First-principles data

Boltzmann equation in r2SCAN run on Cu₂MnGeS₄ (space group #31) (remark: without scattering by spins) finished: κ_L anisotropy (max/min) at 300 K from the r²SCAN phonon BTE = 1.19, minimum over directions of the lattice thermal conductivity κ_l at 300 K from r2SCAN Boltzmann transport = 5.13 W/m-K, isotropic average of the lattice thermal conductivity at 300 K at the r2SCAN level = 5.7 W/m-K
Boltzmann equation in r2SCAN+rVV10 run on Mg₂HgCdSe₄ (space group #121) finished: κ_L anisotropy (max/min) at 300 K from the r²SCAN phonon BTE = 1.72, minimum over directions of the lattice thermal conductivity κ_l at 300 K from r2SCAN Boltzmann transport = 1.28 W/m-K, r2SCAN+vdW average phonon linewidth-to-frequency ratio at 300 K = 2.5 %, directionally averaged lattice thermal conductivity κ_L at 300 K from the r2SCAN phonon BTE = 1.90 W/m-K
Boltzmann equation in r2SCAN run on ZrNiGe (space group #189) (remark: without scattering by electrons; metallic, and in good metals electrons carry most of the heat; the lattice part leaves out scattering by electrons, so may be too high) finished: κ_L anisotropy (max/min) at 300 K from the r²SCAN phonon BTE = 2.38, minimum over directions of the lattice thermal conductivity κ_l at 300 K from r2SCAN Boltzmann transport = 3.31 W/m-K, isotropic average of the lattice thermal conductivity at 300 K at the r2SCAN level = 4.8 W/m-K
Boltzmann equation in r2SCAN run on Sr2Sc2Ge2O (space group I4/mmm) (remark: without scattering by electrons; metallic, and in good metals electrons carry most of the heat; the lattice part leaves out scattering by electrons, so may be too high) finished: κ_L anisotropy (max/min) at 300 K from the r²SCAN phonon BTE = 3.23, minimum over directions of the lattice thermal conductivity κ_l at 300 K from r2SCAN Boltzmann transport = 2.61 W/m-K, isotropic average of the lattice thermal conductivity at 300 K at the r2SCAN level = 6.49 W/m-K
Boltzmann equation in r2SCAN+rVV10 run on CuCd₂GaTe₄ (space group #121) finished: κ_L anisotropy (max/min) at 300 K from the r²SCAN phonon BTE = 1.19, minimum over directions of the lattice thermal conductivity κ_l at 300 K from r2SCAN Boltzmann transport = 3.80 W/m-K, r2SCAN+vdW average phonon linewidth-to-frequency ratio at 300 K = 1.8 %, directionally averaged lattice thermal conductivity κ_L at 300 K from the r2SCAN phonon BTE = 4.29 W/m-K
Boltzmann equation in r2SCAN run on GdAlO₃ perovskite (remark: without scattering by spins) finished: κ_L anisotropy (max/min) at 300 K from the r²SCAN phonon BTE = 1.28, minimum over directions of the lattice thermal conductivity κ_l at 300 K from r2SCAN Boltzmann transport = 8.64 W/m-K, isotropic average of the lattice thermal conductivity at 300 K at the r2SCAN level = 9.9 W/m-K
Boltzmann equation in r2SCAN+rVV10 run on RbSn₃Sb₃ (space group #156) (remark: without scattering by electrons; metallic, and in good metals electrons carry most of the heat; the lattice part leaves out scattering by electrons, so may be too high) finished: κ_L anisotropy (max/min) at 300 K from the r²SCAN phonon BTE = 2.08, minimum over directions of the lattice thermal conductivity κ_l at 300 K from r2SCAN Boltzmann transport = 0.62 W/m-K, directionally averaged lattice thermal conductivity κ_L at 300 K from the r2SCAN phonon BTE = 1.07 W/m-K